Simulation summary

With DFT-r2SCAN, we obtain for NbVAu [P-1, #2] a states at Fermi level with spin-orbit coupling of 0.76 per eV per atom. With DFT-r2SCAN, we obtain for BaRuIrB2 [I-4m2] a states at Fermi level with spin-orbit coupling of 0.52 per eV per atom. Calculations on Au<sub>4</sub>InGa<sub>2</sub> [R-3m, #166] with DFT-r2SCAN yield a states at Fermi level with spin-orbit coupling of 0.34 per eV per atom. With r²SCAN+rVV10, we obtain for TiMo<sub>2</sub>Te<sub>6</sub> [C2/m, #12] a states at Fermi level with spin-orbit coupling of 0.36 per eV per atom. With DFT-r2SCAN, we obtain for Ca<sub>2</sub>Au<sub>2</sub>Ge [C2/c, #15] a states at Fermi level with spin-orbit coupling of 0.28 per eV per atom. Calculations on Ni<sub>3</sub>Sb<sub>2</sub>Se<sub>2</sub> [C2/m, #12] with DFT-r2SCAN yield a states at Fermi level with spin-orbit coupling of 0.60 per eV per atom. Calculations on HfPdAu6 [C2/m] with DFT-r2SCAN yield a states at Fermi level with spin-orbit coupling of 0.43 per eV per atom. With r²SCAN+U, we obtain for Ba<sub>2</sub>BiMnO<sub>6</sub> [Fm-3m, #225] a states at Fermi level with spin-orbit coupling of 0.08 per eV per atom. With DFT-r2SCAN, we obtain for Sr<sub>2</sub>MgPt<sub>4</sub>Ga<sub>3</sub> [P-4m2, #115] a states at Fermi level with spin-orbit coupling of 0.41 per eV per atom. With DFT-r2SCAN, we obtain for CuAu<sub>6</sub> [P4/mmm, #123] a states at Fermi level with spin-orbit coupling of 0.26 per eV per atom. With DFT-r2SCAN, we obtain for Ta<sub>2</sub>CoSi<sub>2</sub> [C2/m, #12] a states at Fermi level with spin-orbit coupling of 0.28 per eV per atom and a cohesive energy with spin-orbit coupling of 6.39 eV/atom. Calculations on Pd<sub>2</sub>Pt<sub>2</sub>Sn [C2/m, #12] with DFT-r2SCAN yield a states at Fermi level with spin-orbit coupling of 0.56 per eV per atom. With DFT-r2SCAN, we obtain for Y<sub>2</sub>NiAu [P2<sub>1</sub>/m, #11] a states at Fermi level with spin-orbit coupling of 0.61 per eV per atom. Calculations on NbPd<sub>2</sub>Te<sub>3</sub> [P2<sub>1</sub>/m, #11] with r²SCAN+rVV10 yield a states at Fermi level with spin-orbit coupling of 0.49 per eV per atom. Calculations on Ta<sub>3</sub>PdAu [I4mm, #107] with DFT-r2SCAN yield a states at Fermi level with spin-orbit coupling of 0.56 per eV per atom. Calculations on YZrPt<sub>2</sub> [P2<sub>1</sub>/m, #11] with DFT-r2SCAN yield a states at Fermi level with spin-orbit coupling of 0.65 per eV per atom and a cohesive energy with spin-orbit coupling of 6.23 eV/atom. With DFT-r2SCAN, we obtain for UB<sub>4</sub> [P4/mbm, #127] a states at Fermi level with spin-orbit coupling of 0.22 per eV per atom. Calculations on Na<sub>2</sub>AgSnCl<sub>6</sub> [R3, #146] with r²SCAN+rVV10 yield a states at Fermi level with spin-orbit coupling of 0.29 per eV per atom. Calculations on Tl<sub>2</sub>NiI<sub>6</sub> [C2/m, #12] with r²SCAN+U+rVV10 yield a states at Fermi level with spin-orbit coupling of 0.59 per eV per atom. Calculations on Y<sub>6</sub>Si<sub>2</sub>AsTe<sub>3</sub> [C2/m, #12] with r²SCAN+rVV10 yield a states at Fermi level with spin-orbit coupling of 0.20 per eV per atom. Calculations on La<sub>7</sub>As<sub>5</sub>Te [Cmcm, #63] with r²SCAN+rVV10 yield a states at Fermi level with spin-orbit coupling of 0.50 per eV per atom. Calculations on Mg<sub>3</sub>IrGa<sub>3</sub> [C2/m, #12] with DFT-r2SCAN yield a states at Fermi level with spin-orbit coupling of 0.34 per eV per atom. Calculations on C14 Laves phase ThTc<sub>2</sub> with DFT-r2SCAN yield a states at Fermi level with spin-orbit coupling of 0.73 per eV per atom. Calculations on Ca<sub>3</sub>Hf<sub>2</sub>NbN<sub>6</sub> [C2/m, #12] with DFT-r2SCAN yield a states at Fermi level with spin-orbit coupling of 0.17 per eV per atom and a cohesive energy with spin-orbit coupling of 6.11 eV/atom.